First-principles data

Within revM06, CsRbCaH4 [Cmcm] (remark: doubtful: it includes the strain energy of another functional's geometry) is found to have an energy of mixing from Cs2CaH4 and Rb2CaH4 in the I4/mmm structure of 4.819 meV/atom. A dilute O solute on N's site in Ti7SiN8 [Fm-3m] was studied in r2SCAN (remark: with a chemical potential of -2.24 eV for the replaced atom), where its heat of solution from its element equals -3.90 eV. Rb₂SnBrCl₅ [I4mm, No. 107] was studied in r2SCAN+rVV10, where its calculated least direct gap with spin-orbit coupling equals 2.42 eV. Within r2SCAN+rVV10, C₁₃H₁₁N₃O₃ [Pc, No. 7] is found to have an electron density of states mass of 2.4 m_e, an effective density of conduction states at 300 K of 9.4e+19 per cm³, a distance to the next conduction band of 0.01 eV, a hole mass of 9.7 m_e, a hole density of states mass of 9.3 m_e and an effective density of valence states at 300 K of 7.1e+20 per cm³. Within r2SCAN, Ca₃Pd₇Ga₂ [R3̄m, No. 166] is found to have a nearest neighbours (Pd–Ga) of 2.51 Å, a nearest neighbours (Pd–Pd) of 2.73 Å, a nearest neighbours (Ca–Pd) of 3.18 Å and a nearest neighbours (Ca–Ga) of 3.21 Å. Mg₅Cd₂₄SnSe₃₀ [C2, No. 5] was studied in HSEsol, where its calculated band gap with spin-orbit coupling equals 0.89 eV. Within PBEsol, SrZrO₂S [P4mm, No. 99] is found to have a lowest optical phonon at the zone centre (negative if imaginary) of 141.6 cm⁻¹, a mean electronic relative permittivity of 4.950, a mean lattice thermal conductivity at 300 K of 12.91 W/(m K), a lattice thermal conductivity across the c axis at 300 K of 15.19 W/(m K), a lattice thermal conductivity along the c axis at 300 K of 8.359 W/(m K) and a mean lattice thermal conductivity at 300 K with a single isotope of each element of 13.04 W/(m K). CaAu2In [Fm-3m] was studied in r2SCAN, where its mean Bader basin volume (Ca) equals 12.5 Å³, its mean Bader basin volume (Au) equals 26.3 Å³ and its mean Bader basin volume (In) equals 20.1 Å³. NiSi₂(111) contact to Si(111) in the type-A epitaxial orientation, with germanium substituted for silicon at the interface (sheet concentration of 1.95×10¹⁴ atoms/cm²) was studied in HSE06 (remark: an idealized interface; the same calculation in r2SCAN failed its lab check), where its segregation energy (from the interior of Si) equals -0.01 eV, its segregation energy (from the interior of NiSi2) equals -0.39 eV, its partition energy (inside NiSi2 less inside Si) equals 0.38 eV and its shift of the electron barrier (doped less clean) equals -0.01 eV. Within r2SCAN+rVV10 and r2SCAN, Sr₃P₄ [Fdd2, No. 43] is found to have an electron Frohlich coupling of 1.07, an electron polaron binding of 30 meV, an electron polaron mass of 0.95 m_e and a mean longitudinal polar phonon of 27 meV. Ba₅Ca₃Cd₂ [P1, No. 1] was studied in optB88-vdW, where its calculated band gap equals 0.00 eV. Tl2Cu2GeTe4 [Fmm2] was studied in r2SCAN+rVV10, where its states at the Fermi level per eV per atom of its element (Te 5p) equals 0.022. Within HSE06 with spin–orbit coupling, free carriers (electrons) in La₆UO₁₂ [R3̄, No. 148] (remark: The electrons are so heavy that they may hop rather than move in bands, which the calculation assumes) is found to have a highest power factor over relaxation time (300 K) of 0.37 ×10¹⁰ W/(m K² s), a highest power factor over relaxation time (600 K) of 0.19 ×10¹⁰ W/(m K² s) and a highest power factor over relaxation time (900 K) of 0.13 ×10¹⁰ W/(m K² s). C18H28N2O2 [P-1] was studied in r2SCAN+rVV10, where its volume equals 7.8 Å³/atom. a (1 1 0)-oriented bismuth pyrotitanate surface [C2/m, No. 12] (16.7 Å thick film) was studied in r2SCAN, where its surface electron affinity equals 3.44 eV. Within r2SCAN with spin–orbit coupling, free holes in SrLa₂F₈ [Cm, No. 8] is found to have a Seebeck coefficient at 300 K (doping 1e+18 per cm³) of 698 μV/K, a Seebeck coefficient at 300 K (doping 1e+19 per cm³) of 499 μV/K, a Seebeck coefficient at 300 K (doping 1e+20 per cm³) of 302 μV/K and a Seebeck coefficient at 300 K (doping 1e+21 per cm³) of 122 μV/K. magnesium selenide [Pm3̄n, No. 223] was studied in r2SCAN+rVV10, where its distance to the next valence band equals 0.00 eV. Rb₄Mg₃VF₁₂ [Im3̄m, No. 229] was studied in r2SCAN+U, where its field gradient Vzz (Rb) equals 0.90 ×10²¹ V/m², its field gradient's asymmetry (Rb) equals 0.00, its quadrupole coupling size (Rb) equals 2.90 MHz, its highest NQR line (Rb) equals 1.45 MHz, its field gradient Vzz (Mg) equals -0.47 ×10²¹ V/m² and its field gradient's asymmetry (Mg) equals 0.00. Within PET-OMat-S (machine-learned potential), LiCrSe₂ [R3m, No. 160] is found to have an elastic constant C44 of 1.99 GPa and a Poisson's ratio (Hill average) of 0.378. Within r2SCAN with HSE06 band edges, an oxygen vacancy (VO) in Sr₂CoTaO₆ [Fm3̄m, No. 225] (remark: further charges may be stable) is found to have a unpaired electrons (charge +2) of 0.00, a unpaired electrons (charge +1) of 1 and a unpaired electrons (charge 0) of 0.00. HP-potassium triborate (T = 600 K) was studied in r2SCAN, where its median speed (heat carriers along the worst direction) equals 1.2 km/s and its median lifetime (heat carriers along the worst direction) equals 0.59 ps. Within r2SCAN+rVV10, TlAgHgS2 [C2/m] is found to have a formation energy of -0.23 eV/atom. A vanadium substitutional on zinc in HgZn₂S₃ [Fdd2, No. 43] (at (0, 0, 1.0), Wyckoff 8a) was studied in r2SCAN with HSE06 band edges, where its unpaired electrons (charge +3) equals 0.00, its unpaired electrons (charge +2) equals 1, its unpaired electrons (charge +1) equals 2 and its unpaired electrons (charge 0) equals 3. MgHfAu₂ [P4/mmm, No. 123] was studied in r2SCAN, where its resistivity times mean free path along worst axis equals 12.1 ×10⁻¹⁶ Ω m² and its spin polarisation of current equals -2 %.